DFT results

Formula	Space group	System	Method	Remark	Result
C15 NdMg2(111) contact to zircon-type TaBO4(100)	-	-	r2SCAN+rVV10 with HSE06 band edges	this method failed a lab check: a barrier's change between two metals on one substrate; 4f levels left out	electron barrier 0.674 eV; hole barrier 4.62 eV
Cs3PtH5	P4/mbm	-	DFT (r2SCAN)	-	mean Bader basin volume (Cs) 38.7 Å³; mean Bader basin volume (Pt) 31.7 Å³; mean Bader basin volume (H) 11.8 Å³
Ti2TaRh	P4/mmm	-	hybrid DFT (HSE06)	-	lowest optical phonon at the zone centre (negative if imaginary) 128.3 cm⁻¹
B3 BeTe	-	-	DFT (r2SCAN)	-	shear modulus 43 GPa; Young's modulus 103 GPa
Rb2NiRhF6	I4/mmm	-	r2SCAN+U	-	hole mass (in the ab plane) 1.4 m_e
Mg3ZnGe2O8	P-3m1	-	DFT (PBEsol)	-	elastic constant C33 325.0 GPa; elastic constant C44 53.55 GPa; Poisson's ratio (Hill average) 0.329; longitudinal speed of sound in a polycrystal 6.395 km/s; transverse speed of sound in a polycrystal 3.225 km/s; elastic Debye temperature 483.8 K
Sc3P2Se	P-3m1	-	DFT (r2SCAN)	-	bulk modulus 97 GPa
Nb3S4	C2/m	-	DFT (r2SCAN)	-	elastic constant (C44) 67.9 GPa; elastic constant (C55) 75.7 GPa; elastic constant (C66) 64.2 GPa; elastic constant (C15) -5.8 GPa; elastic constant (C25) 15.0 GPa; elastic constant (C35) 23.0 GPa
LaFBr2	R3m	with the lattice vectors of LaFI2	HSE06+D3	doubtful: two programs disagree under rev-vdW-DF2	calculated smallest direct gap 5.459 eV
YRhPtSi2	P4/nmm	-	DFT (r2SCAN)	metallic, and in good metals electrons carry most of the heat	bulk over shear modulus 2.28; longitudinal sound speed 5.55 km/s; transverse sound speed 2.92 km/s; mean sound speed 3.27 km/s; Debye temperature 380 K; minimum lattice thermal conductivity 0.97 W/(m K)
C8H14CuN4O8	P21/c	-	r2SCAN+rVV10	-	energy above hull 171 meV/atom; cohesive energy 4.59 eV/atom; density 1.91 g/cm³
half-Heusler LaPdBi	-	-	r2SCAN+rVV10	-	electron density of states mass 2.5 m_e; effective density of conduction states at 300 K 1e+20 per cm³; distance to the next conduction band 1.58 eV; hole mass 0.24 m_e; hole density of states mass 0.60 m_e; effective density of valence states at 300 K 1.2e+19 per cm³
Cu-Ti-N glass (24 at.% Ti and 8 at.% N, balance Cu)	-	-	DFT (r2SCAN)	a learned potential made the glass	density 7.382 g/cm³; formation energy -0.199 eV/atom
Sb6S2Te7	C2/m	P dopant on a Te site (P_Te) (site 2 of 4), 1/21 substitution	DFT (r2SCAN)	doubtful: the cells may differ in a second way, such as a distortion that only some of them made, so their differences needn't come from the stated change	substitution energy 0.95 eV
Hf3S	Cmcm	-	DFT (r2SCAN)	-	mean Bader charge (Hf) 0.56 e; mean Bader charge (S) -1.68 e
Ca3Y5	P4/mmm	-	DFT (r2SCAN)	-	shear modulus 20.3 GPa; Young's modulus 49.2 GPa; Poisson ratio 0.21; density 3.18 g/cm³; hydrostatic bulk modulus 28.5 GPa; universal anisotropy index 1.0